Q: What does r2SCAN+U give for F5 Fe6 O7 (space group C2)?
A: The other spins edge below the valence band top is 0.15 eV and the other spins edge above the conduction band bottom is 1.34 eV.

Q: What does r2SCAN+rVV10 give for P2 Se6 Sr2 (space group P21/c)?
A: The rms displacement along one axis at 0 K (Sr) is 0.048 Å, the rms displacement along one axis at 0 K (P) is 0.047 Å and the rms displacement along one axis at 0 K (Se) is 0.047 Å.

Task: estimate the r2SCAN result for the Ti-W-Au compound Ti2WAu (space group P4/mmm).
Answer: colour CIELAB (L*) 81, colour CIELAB (a*) -2, colour CIELAB (b*) 4 and colour CIELAB (C*) 5

Task: estimate the r2SCAN result for La2AgZn4Ga3 (space group P-4m2).
Answer: nearest neighbours (Zn–Ga) 2.47 Å, nearest neighbours (Ag–Zn) 2.59 Å and nearest neighbours (La–Ga) 3.28 Å

Task: estimate the r2SCAN result for calcium indium rhodium oxide (Ca2InRh3O8) (space group R3m).
Answer: electron mass (in the ab plane) 0.75 m_e and electron mass (along c) 0.82 m_e

Task: estimate the r2SCAN+rVV10 result for a (101)-oriented surface of Zr-Co-Pd compound Zr4CoPd (space group P4/mcc) (thickness t = 8.3 Å).
Answer: surface energy 2.05 J/m²

Task: estimate the HSE06 result for the Cu_{i}–C_{O} pair in monoclinic HfO2 (space group P21/c) (remark: C_O–Cu_i(+7) may not be converged; a level of C_O–Cu_i may be missing).
Answer: metastable transition level above valence band (+7/+6) 2.66 eV and metastable transition level below conduction band (+7/+6) 3.03 eV

Q: What does MACE-MPA-0 (machine-learned potential) give for lead zirconium oxide (Pb4Zr3O10) (space group I4/mmm) (lattice parameters set to Ba4Zr3O10 values) (remark: without LO-TO splitting)?
A: The highest zone-center phonon frequency is 641 cm⁻¹.

Q: What does r2SCAN give for manganese iron rhodium arsenide (Mn3FeRh2As3) (space group Amm2)?
A: The magnetisation is 0.81 T and the spin polarisation at Fermi level is -12 %.

Task: estimate the r2SCAN+rVV10 result for BaCaNiGa (space group R3m).
Answer: density 4.12 g/cm³

Q: What does PBEsol give for yttrium zirconium oxide (Y2ZrO3) (space group I4/mmm) (lattice parameters set to Y2ZrN3 values)?
A: The lowest optical phonon at the zone centre (negative if imaginary) is 118.9 cm⁻¹.

Task: estimate the r2SCAN result for ytterbium manganese silicide (YbMnSi) (space group Pnma).
Answer: absorption of a small sphere in water (400 to 700 nm) 16 μm²/μm³ and absorption of a small sphere in water (700 to 1350 nm) 4.9 μm²/μm³

Task: estimate the r2SCAN result for Cd4Te3S (space group Pmm2).
Answer: band gap's slope at 300 K (by vibrations at a fixed lattice) -0.33 meV/K, band gap's zero point shift (by vibrations at a fixed lattice) -46 meV and band gap's shift at 300 K (by vibrations at a fixed lattice) -127 meV

Task: estimate the r2SCAN result for sodium lithium uranium sulfide (NaLiUS3) (space group P21/m).
Answer: formation energy -1.67 eV per atom

Task: estimate the LDA result for the Zr-Sn compound Zr3Sn (space group P63/mmc).
Answer: density of states within about 0.2 eV of the Fermi level 0.867 states/eV per atom

Q: What does CHGNet 0.3.0 (machine-learned potential) give for Al1 As2 B1 (space group R3m) (-3% strain along [1-100], no Poisson relaxation)?
A: The energy relative to the unstrained cell is 5.776 meV/atom and the uniaxial stress, positive in tension is -3.273 GPa.

Q: What does r2SCAN+rVV10 give for IrSe2F (space group P3m1)?
A: The electrons per atom (filled shells, Ir 5d) is 7.7, the band centre from the valence band top (filled shells, Ir 5d) is -2.71 eV, the electrons per atom (filled shells, Se 4p) is 3.8, the band centre from the valence band top (filled shells, Se 4p) is -3.65 eV, the electrons per atom (filled shells, F 2p) is 5.4 and the band centre from the valence band top (filled shells, F 2p) is -5.24 eV.

Q: What does r2SCAN give for Zr12In3Bi (space group Pmmm)?
A: The resistivity times mean free path along worst axis is 24.5 ×10⁻¹⁶ Ω m² and the spin polarisation of current is 11 %.

Task: estimate the r2SCAN result for ScTa3Fe8 (space group R3m).
Answer: nearest neighbours (Fe–Fe) 2.42 Å, nearest neighbours (Ta–Fe) 2.82 Å and nearest neighbours (Sc–Fe) 2.86 Å

Task: estimate the r2SCAN result for rhodium antimonide (Rh5Sb) (space group Cmmm).
Answer: volume 14.6 Å³ per atom

Q: What does PBEsol give for a (100)-oriented surface of W-Ir-Rh compound W2IrRh (space group I4/mmm) (thickness t = 3.9 Å)?
A: The work function is 4.62 eV.

Q: What does r2SCAN+rVV10 with HSE06 band edges give for SrN6(001) with a GaP(110) overlayer?
A: The valence offset (film less substrate) is 2.41 eV and the conduction offset (film less substrate) is -0.294 eV.

Task: estimate the r2SCAN+rVV10 result for barium zinc bismuth antimonide (Ba2ZnBiSb) (space group P21/m).
Answer: electrons per atom (filled shells, Ba 5p) 6.0, band centre from the valence band top (filled shells, Ba 5p) -13.71 eV, electrons per atom (filled shells, Zn 3d) 10, band centre from the valence band top (filled shells, Zn 3d) -7.45 eV, electrons per atom (filled shells, Bi 6s) 1.9 and band centre from the valence band top (filled shells, Bi 6s) -10.61 eV

Task: estimate the r2SCAN result for sodium silver zirconium selenide (Na3AgZr2Se6) (space group C2/m).
Answer: energy above hull 18 meV/atom, cohesive energy 4.08 eV/atom and density 4.88 g/cm³

Task: estimate the r2SCAN+D3(BJ)-ATM result for Ag3 Al2 Ga1 Li3 Sc3 (space group Imm2) ((001) biaxial strain, ε = +0.5%).
Answer: volume 16.5 Å³ per atom

Task: estimate the r2SCAN result for Ag3Au4Sn (space group I4/mmm).
Answer: formation energy -0.04 eV per atom

Q: What does r2SCAN+rVV10 give for P5 Sb1 (space group Cm) (600 K)?
A: The lattice thermal conductivity (a) is 1.5 W/(m K), the lattice thermal conductivity (b) is 7.5 W/(m K) and the lattice thermal conductivity (c) is 0.56 W/(m K).

Q: What does r2SCAN+rVV10 with HSE06 band edges give for tetragonal HfO2(100) with a RbI(100) overlayer, lattice match 2?
A: The valence offset (film less substrate) is 0.903 eV and the conduction offset (film less substrate) is -0.796 eV.

Q: What does r2SCAN give for a (211)-oriented surface of yttrium boride (YB6) (space group Pm-3m)?
A: The work function is 4.42 eV.
When YB6 (Pm-3m) is measured, the work function is 2.2 eV.

Task: estimate the r2SCAN result for magnesium indium aluminum oxide (MgInAlO4) (space group P4122).
Answer: formation energy -2.64 eV per atom

Q: What does r2SCAN+U give for K2 Na2 Nb1 O12 W3 (space group Pmm2)?
A: The mean Bader charge (K) is 0.84 e, the mean Bader charge (Na) is 0.91 e, the mean Bader charge (Nb) is 2.82 e, the mean Bader charge (W) is 2.90 e and the mean Bader charge (O) is -1.25 e.

Q: What does r2SCAN give for the Nb-Mo-Sn compound Nb2MoSn (space group P42/mmc)?
A: The unscreened plasma energy of free electrons is 2.49 eV, the least unscreened plasma energy over polarisations is 2.41 eV, the lowest plasmon is 20.27 eV, the sunlight absorbed by an opaque piece is 39 %, the daylight through a 10 nm film is 16 % and the width of hyperbolic range is 0.00 eV.